Within PET-OMat-S (machine-learned potential), a (100)-oriented Rh3Ni surface in I4/mmm (7.4-Å-thick slab) is found to have a surface energy of 2.32 J/m2.
The (11-20) surface of Zn2TeSe in R3m was studied in r2SCAN meta-GGA, where its surface energy equals 0.30 J/m2.
a (021)-oriented CsSbI4 surface in C2/c was studied in r2SCAN+rVV10 (remark: perhaps lowered by a distortion), where its surface energy equals 0.17 J/m2.
a (170)-oriented HfZrCuSi4 surface in Cmcm was studied in r2SCAN meta-GGA, where its surface energy equals 1.72 J/m2.
Within r2SCAN meta-GGA, a (201)-oriented Y4HfN5 surface in C2/m is found to have a surface energy of 1.60 J/m2.
a (001)-oriented Rb3Mg4Ga4NOF24 surface in Cm was studied in r2SCAN meta-GGA (remark: may be polar), where its surface energy equals 0.45 J/m2.
The (11-20) surface of Sr2RhGa in R3m (4.3 Å film) was studied in DFT (PBEsol), where its surface energy equals 0.64 J/m2.
a (100)-oriented Sc7Ti22TaW3N33 surface in P1 was studied in r2SCAN meta-GGA, where its surface energy equals 1.72 J/m2.
Within r2SCAN meta-GGA, a (310)-oriented LaAlO3 surface in I4/mcm is found to have a surface energy of 1.57 J/m2.
Within r2SCAN+rVV10, a (11-20)-oriented PbGeTeO6 surface in P312 (5.1-Å-thick slab) is found to have a surface energy of 0.97 J/m2.
Within r2SCAN meta-GGA, a (110)-oriented Ca4Ir surface in I41/amd (terminated by 2 Ca over Ir) is found to have a surface energy of 0.74 J/m2.
a (111)-oriented Ni3RhAl4 surface in P4/mmm (nonmagnetic calculation) was studied in r2SCAN meta-GGA, where its surface energy equals 2.01 J/m2.